- Ca2AgAu4Sb3 [P-4m2, #115]: DFT (r2SCAN) cell volume V (10 atoms) 237.7 Å³
- TiSnSe4 [Imma]: MACE-MPA-0 (machine-learned potential) cell volume V (Z = 4) 624.5 Å³
- In4N3Sb [Pmm2, #25]: DFT (PBEsol) cell volume V 151.1 Å³, number of formula units Z 1
- NbCrP3 [C2/m, #12]: r2SCAN+rVV10 cell volume V (40 atoms) 569.6 Å³
- Cd2SrWO6 [C2/m, #12]: PET-MAD-S 1.6 (machine-learned potential) cell volume V (20 atoms) 275.1 Å³
- Rb2PdH6 [Fm-3m, #225]: SOGGA cell volume V 597.5 Å³, number of atoms in the cell 36
- SnSi5 [P3m1, #156]: DFT (r2SCAN) cell volume V (6 atoms) 133.9 Å³
- K3SeO4F [I4/mcm, #140]: DFT (r2SCAN) cell volume V (Z = 4) 606.1 Å³
- SrRuNi [Imma, #74]: hybrid DFT (HSE06) cell volume V 214.8 Å³, number of formula units Z 4
- Sc2RhPt5 [Pbam, #55]: DFT (r2SCAN) cell volume V 249.1 Å³, number of formula units Z 2
- Cd2Ge2Sb3N [C2, #5]: DFT (PBEsol) cell volume V (Z = 2) 403.8 Å³, volume per atom 25.24 Å³
- Cs3Cu3As2 [R-3m, #166]: hybrid DFT (HSE06) cell volume V (hexagonal axes) 750.0 Å³, number of atoms in the cell 24
- YAuSi [P-6m2, #187]: OFR2 cell volume V 60.78 Å³, number of formula units Z 1
- Ca3WO6 [R-3, #148]: PET-MAD-S 1.6+D3(BJ) (machine-learned potential) cell volume V (hexagonal axes, 60 atoms) 822.6 Å³
- Hf2VIn [P4/mmm]: DFT (PBEsol) cell volume V (4 atoms) 76.53 Å³
- Li7Cd4Al2P7 [P1, #1]: DFT (r2SCAN) cell volume V 363.2 Å³, number of atoms in the cell 20
- Hf2Si3CGe4 [R3m, #160]: DFT (PBEsol) cell volume V (hexagonal axes) 518.0 Å³, number of atoms in the cell 30
- TiMnPtZn [I-4m2, #119]: MACE-MPA-0 (machine-learned potential) (remark: doubtful) cell volume V (8 atoms) 117.1 Å³
- Rb2TcI4Cl2 [C2/m]: r2SCAN+rVV10 cell volume V (Z = 2) 636.8 Å³
- Sm2O3 [C2/m, #12]: DFT (r2SCAN) cell volume V (Z = 6) 450.0 Å³, volume per atom 15.00 Å³
- BaY2O4 [Fd-3m]: GAM cell volume V 1015 Å³, number of atoms in the cell 56, volume per atom 18.12 Å³
- ZrPdSn [F-43m]: HSE12s cell volume V (Z = 4) 253.7 Å³, volume per atom 21.14 Å³
- TiPt2Al [P4/mmm]: rev-vdW-DF2 cell volume V (4 atoms) 59.38 Å³
- monoclinic YO(OH): DFT (r2SCAN) cell volume V (8 atoms) 88.32 Å³